Simulation summary

formula & symmetry & system & method & remark & result \\
\hline
rhombohedral magnesium nickel chromium sulfide Mg$_{2}$NiCr$_{3}$S$_{8}$ & R-3m, rhombohedral & - & DFT (r2SCAN) & - & isochoric heat capacity (50 K) 46 J/(mol K); isochoric heat capacity (100 K) 147 J/(mol K); isochoric heat capacity (200 K) 266 J/(mol K); isochoric heat capacity (298 K) 307 J/(mol K); isochoric heat capacity (600 K) 337 J/(mol K); isochoric heat capacity (1000 K) 344 J/(mol K) \\
LuAl & Pm-3m & - & DFT (PBEsol) & - & mean linear thermal expansion coefficient at 300 K 13.03 10⁻⁶/K; mean Grüneisen parameter at 300 K 1.521; heat capacity at constant pressure at 300 K 48.28 J/(mol K); entropy at 298.15 K 72.56 J/(mol K) \\
orthorhombic calcium indium aluminum selenide Ca$_{2}$InAlSe$_{5}$ & Cmc2$_{1}$, orthorhombic & - & r2SCAN+rVV10 & - & isochoric heat capacity (50 K) 81.9 J/(mol K); isochoric heat capacity (100 K) 153.0 J/(mol K); isochoric heat capacity (200 K) 198.9 J/(mol K); isochoric heat capacity (298 K) 211.5 J/(mol K); isochoric heat capacity (600 K) 221.4 J/(mol K); isochoric heat capacity (1000 K) 223.2 J/(mol K) \\
trigonal BaGeTeO$_{6}$ & P312, trigonal & - & DFT (r2SCAN) & - & isochoric heat capacity (50 K) 30.6 J/(mol K); isochoric heat capacity (100 K) 67.5 J/(mol K); isochoric heat capacity (200 K) 126.9 J/(mol K); isochoric heat capacity (298 K) 164.7 J/(mol K); isochoric heat capacity (600 K) 205.2 J/(mol K); isochoric heat capacity (1000 K) 216.9 J/(mol K) \\
tetragonal Zr-Nb-Al compound ZrNbAl$_{6}$ & P4/mmm, tetragonal & - & DFT (r2SCAN) & - & energy above hull 22 meV/atom; cohesive energy 4.69 eV/atom; states at Fermi level 0.22 per eV per atom; unenhanced Sommerfeld coefficient 4.08 mJ/(mol K²); density 4.33 g/cm³ \\
monoclinic strontium silver germanide Sr$_{3}$Ag$_{4}$Ge$_{2}$ & C2/m, monoclinic & - & DFT (r2SCAN) & - & energy above hull 45 meV/atom; cohesive energy 3.13 eV/atom; states at Fermi level 0.47 per eV per atom; unenhanced Sommerfeld coefficient 10.08 mJ/(mol K²); density 5.90 g/cm³ \\
orthorhombic Ti-Fe-Pd compound TiFePd$_{4}$ & Cmmm, orthorhombic & - & DFT (r2SCAN) & - & energy above hull 73 meV/atom; cohesive energy 4.70 eV/atom; states at Fermi level 0.56 per eV per atom; unenhanced Sommerfeld coefficient 7.98 mJ/(mol K²); density 10.06 g/cm³ \\
SnVS3 & Pnma & - & r2SCAN+rVV10 & - & energy above hull 92 meV/atom; cohesive energy 4.33 eV/atom; states at Fermi level 0.40 per eV per atom; unenhanced Sommerfeld coefficient 4.65 mJ/(mol K²); density 4.38 g/cm³; formation energy with spin-orbit coupling -0.800 eV/atom \\
orthorhombic Ru-Rh-Pt compound RuRhPt & Pmmn, orthorhombic & - & DFT (r2SCAN) & - & energy above hull 28 meV/atom; cohesive energy 5.82 eV/atom; states at Fermi level 1.17 per eV per atom; unenhanced Sommerfeld coefficient 8.31 mJ/(mol K²); density 15.61 g/cm³; formation energy with spin-orbit coupling -0.013 eV/atom \\
orthorhombic tantalum niobium carbide TaNb$_{2}$C$_{2}$ & Immm, orthorhombic & - & DFT (r2SCAN) & - & energy above hull 42 meV/atom; cohesive energy 7.85 eV/atom; states at Fermi level 0.34 per eV per atom; unenhanced Sommerfeld coefficient 4.00 mJ/(mol K²); density 9.94 g/cm³; formation energy with spin-orbit coupling -0.643 eV/atom \\
tetragonal copper indium selenide (CuInSe$_{2}$) & I-42m, tetragonal & - & r2SCAN+rVV10 & - & isochoric heat capacity (50 K) 42.8 J/(mol K); isochoric heat capacity (100 K) 71.2 J/(mol K); isochoric heat capacity (200 K) 90.0 J/(mol K); isochoric heat capacity (298 K) 95.2 J/(mol K); isochoric heat capacity (600 K) 98.4 J/(mol K); isochoric heat capacity (1000 K) 99.2 J/(mol K) \\
amorphous silicon lanthanum oxynitride (La/(Si+La) = 0.24, N/(N+O) = 0.18) & - & - & r2SCAN+rVV10 & a learned potential made the glass & vibrational entropy at 300 K 1.92 k_B per atom; zero-point energy 94.4 meV/atom \\
orthorhombic zirconium vanadium sulfide ZrVS$_{2}$ & Pmma, orthorhombic & - & PBEsol+DMFT & - & electronic heat capacity coefficient γ 28.128 mJ/(mol K²) \\
hexagonal zirconium vanadium boride ZrVB$_{4}$ & P6/mmm, hexagonal & - & DFT (r2SCAN) & - & energy above hull 46 meV/atom; cohesive energy 6.73 eV/atom; states at Fermi level 0.30 per eV per atom; unenhanced Sommerfeld coefficient 4.26 mJ/(mol K²); density 5.71 g/cm³ \\
tetragonal Ni-Pt-Au compound NiPt$_{2}$Au & P4/mmm, tetragonal & - & DFT (r2SCAN) & - & energy above hull 39 meV/atom; cohesive energy 4.91 eV/atom; states at Fermi level 0.61 per eV per atom; unenhanced Sommerfeld coefficient 5.80 mJ/(mol K²); density 18.16 g/cm³; formation energy with spin-orbit coupling -0.045 eV/atom \\
ScTa2Ru2 & Cmcm & - & DFT (r2SCAN) & - & energy above hull 66 meV/atom; cohesive energy 6.99 eV/atom; states at Fermi level 0.35 per eV per atom; unenhanced Sommerfeld coefficient 4.15 mJ/(mol K²); density 12.31 g/cm³; formation energy with spin-orbit coupling -0.486 eV/atom \\
tetragonal calcium iron silicide CaFe$_{2}$Si$_{2}$ & I4/mmm, tetragonal & +2% [100] uniaxial strain, lateral dimensions fixed & PBEsol+DMFT & - & electronic heat capacity coefficient γ 46.595 mJ/(mol K²) \\
monoclinic yttrium hafnium indium nitride Y$_{2}$Hf$_{4}$In$_{3}$N$_{3}$ & C2/c, monoclinic & - & DFT (r2SCAN) & - & energy above hull 60 meV/atom; cohesive energy 5.79 eV/atom; states at Fermi level 0.31 per eV per atom; unenhanced Sommerfeld coefficient 8.8 mJ/(mol K²); density 9.84 g/cm³; formation energy with spin-orbit coupling -1.191 eV/atom \\
hexagonal Ti-Co-In compound TiCoIn & P-62m, hexagonal & - & DFT (r2SCAN) & - & energy above hull 161 meV/atom; cohesive energy 4.09 eV/atom; states at Fermi level 0.60 per eV per atom; unenhanced Sommerfeld coefficient 4.23 mJ/(mol K²); density 7.79 g/cm³ \\
monoclinic sodium thallium calcium oxide Na$_{3}$Tl$_{2}$CaO$_{6}$ & C2/m, monoclinic & - & DFT (r2SCAN) & - & energy above hull 54 meV/atom; cohesive energy 3.70 eV/atom; states at Fermi level 0.39 per eV per atom; unenhanced Sommerfeld coefficient 11.2 mJ/(mol K²); density 6.31 g/cm³; formation energy with spin-orbit coupling -1.477 eV/atom \\
monoclinic titanium gallium silicide Ti$_{8}$GaSi$_{2}$ & C2/m, monoclinic & - & DFT (r2SCAN) & - & energy above hull 74 meV/atom; cohesive energy 4.95 eV/atom; states at Fermi level 0.60 per eV per atom; unenhanced Sommerfeld coefficient 15.4 mJ/(mol K²); density 4.77 g/cm³ \\
TaPd2Ge3 & Pmc21 & - & PET-MAD, harmonic, on a structure that the potential relaxed and DFT didn't & - & ratio of the lowest phonon gap's upper edge to its lower (1 if there is no gap) by a learned potential 1; zero-point energy by a learned potential 28.8 meV per atom; vibrational entropy at 298 K by a learned potential 208.2 J/(mol K) \\
monoclinic Ca-Au-Zn compound Ca$_{3}$Au$_{3}$Zn & C2/m, monoclinic & - & DFT (r2SCAN) & - & energy above hull 22 meV/atom; cohesive energy 3.32 eV/atom; states at Fermi level 0.48 per eV per atom; unenhanced Sommerfeld coefficient 7.91 mJ/(mol K²); density 7.74 g/cm³; formation energy with spin-orbit coupling -0.759 eV/atom \\
tetragonal Ti-Ag compound Ti$_{3}$Ag$_{4}$ & I4/mmm, tetragonal & - & DFT (r2SCAN) & - & energy above hull 53 meV/atom; cohesive energy 3.64 eV/atom; states at Fermi level 0.43 per eV per atom; unenhanced Sommerfeld coefficient 7.00 mJ/(mol K²); density 8.08 g/cm³ \\